DFT results

| Crystal | Space group | Theory | Result |
|---|---|---|---|
| Cd6S3Se2Te | Cm | DFT-PBEsol | unit-cell volume 656.7 Å³; number of atoms in the cell 24 |
| rhombohedral Sb | R-3m | DFT-r2SCAN | cell volume V (hexagonal axes, 6 atoms) 189.6 Å³ |
| C2SiGe3 | Imm2 | GFN1-xTB (tight binding) | volume of the unit cell (12 atoms) 193.0 Å³; volume per atom 16.08 Å³ |
| hexagonal Al2Cd3Sr | P6/mmm | DFT-r2SCAN | unit-cell volume (6 atoms) 141.0 Å³ |